| compound | space group | system | theory | remark | result |
|---|---|---|---|---|---|
| Hf2Co7 intermetallic | No. 69 | - | PBEsol+DMFT at 600 K with a fixed double counting | - | magnetic ions' share of the states at the poorer edge of the gap by DMFT, taken as 0 if there is no gap or a wide band sets it 0.00 %; mean lasting moment of the Co atoms by DMFT 0.53 μB |
| hafnium nickel nitride Hf6Ni2N | No. 12 | - | r2SCAN | - | energy of formation -0.70 eV per atom |
| Y2CuTe | P21/m | Cd substituting for Cu, 1 in 8 | TM | doubtful: it includes the strain energy of another functional's geometry | substitution energy -0.09 eV |
| BaCr2(SeO3)4 | P-1 | - | r2SCAN+U | - | volume 14.4 Å³ per atom |
| Cu2Al2Se3S | No. 5 | S-site N | r2SCAN with HSE06 band edges | further charges may be stable | transition level above valence band (0/-1) 0.56 eV; transition level below conduction band (0/-1) 1.90 eV |
| Hg2GeSe4 | I-4 | - | an optimally tuned hybrid (PBE-based) | - | tuned share of exact exchange at short range 25.4 %; spread of the Wannier function that it's tuned on 3.93 Å² |
| silver rhodium fluoride Ag5Rh2F12 | No. 12 | - | r2SCAN | - | mean Bader basin volume (Ag) 18.3 Å³; mean Bader basin volume (Rh) 12.1 Å³; mean Bader basin volume (F) 13.2 Å³ |
| Sc3IrGa5 intermetallic | No. 189 | - | LDA | - | energy of formation -0.80 eV per atom |
| Sr2PbB3P3O15 | C2 | +3% uniaxial strain along [100] | r2SCAN | - | energy relative to the unstrained cell 3.963 meV/atom; uniaxial stress, positive in tension 3.745 GPa |
| Sc2InAlN4 | Cmmm | - | PET-OMat-S (machine-learned potential) | - | shear modulus (Hill average) 131.8 GPa; Young's modulus (Hill average) 321.9 GPa; Poisson's ratio (Hill average) 0.222; longitudinal speed of sound in a polycrystal 8.301 km/s; transverse speed of sound in a polycrystal 4.964 km/s; elastic Debye temperature 731.6 K |
| copper nickel platinum oxide CuNiPtO4 | No. 74 | - | HSE06 | - | calculated band gap 1.11 eV |
| Pd2Au5Ag2 intermetallic | - | slab cut parallel to the (001) plane, about 8 Å thick (on the ordered crystal's own axes), with Zn for the outermost Au | optPBE-vdW | - | density of states within about 0.2 eV of the Fermi level 0.344 states/eV per atom |